Computed values

Calculations on tetragonal SrGaAlTe$_4$ (No. 125) with r²SCAN+rVV10 yield an ab-plane hole mass of 0.57 m₀ and a m*$_h$,∥c of 0.73 m₀.

Calculations on triclinic C$_{11}$H$_{24}$N$_2$O$_4$ (No. 1) with r²SCAN+rVV10 yield an effective hole mass along a direction 3 degrees from the crystallographic b axis of 1.9 m₀ and a hole effective mass m$_h$* at 11° from the (100) normal of 13 m₀.

With r²SCAN, we obtain for NdCuOTe (P4/nmm) an ab-plane hole mass of 0.43 m₀ and a m*$_h$,∥c of 2.8 m₀.

With r²SCAN+U, we obtain for tetragonal iron(II) tantalate (FeTa$_2$O$_6$) (No. 136) a m*$_h$,∥c of 7.8 m₀.

Calculations on monoclinic Li$_4$BiInO$_6$ (No. 5) with r²SCAN yield an effective hole mass along a direction tilted 15° from the normal to the a–b plane of 1.9 m₀, an effective mass of holes in the b direction of 3.2 m₀ and a hole effective mass at 15° from the a axis of 4.4 m₀.

With r²SCAN, we obtain for gordonite (MgAl$_2$(PO$_4$)$_2$(OH)$_2$·8H$_2$O) a hole effective mass at 4° from the a axis of 3.2 m₀, a hole mass 16° off the c-axis of 16 m₀ and a hole effective mass m$_h$* at 7° from the b* axis of 44 m₀.

With r²SCAN, we obtain for tetragonal Ruddlesden-Popper Sr$_3$Hf$_2$O$_7$ an ab-plane hole mass of 2.6 m₀ and a m*$_h$,∥c of 1.3 m₀.

Calculations on monoclinic LaPuBr$_5$ (No. 11) with r²SCAN+rVV10 yield an effective mass of holes in the b direction of 5.3 m₀ and a hole effective mass m$_h$* at 2° from the (100) normal of 13 m₀.

With r²SCAN+rVV10, we obtain for monoclinic C$_{10}$H$_{12}$S$_3$ (No. 12) an effective mass of holes in the b direction of 5.2 m₀, a hole effective mass m$_h$* at 7° from the (100) normal of 5.5 m₀ and a hole mass 7° off the c-axis of 18 m₀.

With r²SCAN+rVV10, we obtain for triclinic C$_{12}$H$_9$ClN$_2$S (No. 2) a hole effective mass m$_h$* at 26° from the b* axis of 4.4 m₀ and a m*$_h$ (6° off [1$\bar{1}$1]) of 6.9 m₀.

Calculations on Ba3Dy4O9 (R32) with r²SCAN yield an ab-plane hole mass of 4.8 m₀ and a m*$_h$,∥c of 1.9 m₀.

Calculations on triclinic C$_{16}$H$_{12}$Ag$_2$N$_8$ (No. 2) with r²SCAN+rVV10 yield a hole effective mass at 4° from the a axis of 1.5 m₀, a hole effective mass m$_h$* at 16° from the b* axis of 3.1 m₀ and an effective hole mass along a direction tilted 20° from the normal to the a–b plane of 6.6 m₀.